First-principles data

| Formula | Symmetry | Functional | Remark | Calculated energy band gap [eV] |
|---|---|---|---|---|
| tetragonal CePm2PN5 | I4/mcm, tetragonal | hybrid DFT (HSE06) | 4f levels left out | 1.0 |
| cubic NaLi8NSe3 | Pm-3m, cubic | hybrid DFT (HSE06) | - | 3.2 |